DFT results

At the r2SCAN level, MgO₆RuTa in #102 shows a formation enthalpy of -2.30 eV per atom.

At the r2SCAN level, the (130) surface of MnS₅Sr₂Zr in #36 (2 S termination above S) shows a local magnetic moment of the topmost Mn atoms of 4.01 μB.

At the HSE06 level, NiSnO3 in R3c shows a mean atomic volume of 10.9 Å³ per atom.

According to r²SCAN+U, ClNiO₃Sr₂ in #129 has a d(log moment)/d(log volume) of 0.62 and a K of 57.0 GPa.

At the LDA level, MgGa2SnAs4 in I-42m (remark: doubtful: the gap is so narrow that the bands may be inverted) shows an electron effective mass m* of 0.02 m_0.

At the PBEsol level, Cs₂F₅OSb in #107 shows an electron effective mass m* of 0.81 m_0.

At the r²SCAN+rVV10 level, C-type lutetium oxide (100) covered by tetragonal titanium aluminide (001) shows a minimum distance across the interface d_min of 1.96 angstrom and an interface dipole barrier of 0.41 eV.

At the r2SCAN level, Ba₂Ga₃In in #69 shows a ⟨q_Bader⟩(Ba) of 1.25 e, a ⟨q_Bader⟩(In) of -0.61 e and a ⟨q_Bader⟩(Ga) of -0.63 e.